CuZr2Se4 (Fd-3m) / r2SCAN / colour CIELAB (L*): 68 / colour CIELAB (a*): -1 / colour CIELAB (b*): 14 / colour CIELAB (C*): 14
La5Ta2O12 (C2/m) / r2SCAN / formation energy: -3.6 eV/atom
AlZnSrBa (112̄0) surface (R3m), thickness t = 4.5 Å / PBEsol / surface energy: 0.6 J/m2
ReB₂ (rhenium diboride) (R3̄m), ε_biax = -0.8% in the (101̄0) plane / PET-OMAD-S (machine-learned potential) / lowest optical phonon at the zone centre (negative if imaginary): 93.54 cm⁻¹
Ag (100)/PdS (001) stack / r²SCAN+rVV10 with HSE06 band edges (remark: this method failed a lab check: a barrier's change between two metals on one substrate) / electron barrier: -0.07 eV / hole barrier: 0.95 eV
Ga₂RhNi₅ (Pbam) / r2SCAN / mean Bader basin volume (Ni): 11.2 Å³ / mean Bader basin volume (Rh): 15.3 Å³ / mean Bader basin volume (Ga): 10.9 Å³
4H-silicon carbide, vacancy-P pair (V_C–P_C) / r2SCAN / metastable transition level above valence band (+1/0): 1.80 eV / metastable transition level above valence band (0/-1): 1.81 eV
In12Bi3Sb (P4/mmm) / r²SCAN+rVV10 / wavelength (dip in reflectance): 480 nm / reflectance (dip in reflectance): 78 %
NaB(OH)₄ (sodium tetrahydroxyborate) (P2₁2₁2₁) / r2SCAN / energy above hull: 0.0 meV/atom / cohesive energy: 4.42 eV/atom / density: 2.08 g/cm³ [observed: NaB(OH)4 (triclinic, P-1): density 1.91 g/cm³ (specific gravity)]
Au₂Sr₄BaO₈ (I4/mmm), substitutional Li on the Sr site (Li_Sr) / r²SCAN with HSE06 band edges (remark: further charges may be stable) / transition level above valence band (0/-1): 0.63 eV / transition level below conduction band (0/-1): 2.38 eV
Cr₂Cs₃Cl₉ (P6₃/mmc) / r²SCAN+U+rVV10 / mean spins with what they induce (Cr): 3 μB
Ga₄CaSrO₈ (Imm2), p-type carriers / r²SCAN with spin–orbit coupling / Seebeck coefficient at 900 K (doping 1e+18 per cm³): 852 μV/K / Seebeck coefficient at 900 K (doping 1e+19 per cm³): 654 μV/K / Seebeck coefficient at 900 K (doping 1e+20 per cm³): 456 μV/K / Seebeck coefficient at 900 K (doping 1e+21 per cm³): 260 μV/K